Task: estimate the PBE+U result for CdNi3Mn4O12 [#204] (remark: another spin order may be lower).
Answer: magnetic moment per formula unit 6.0 μB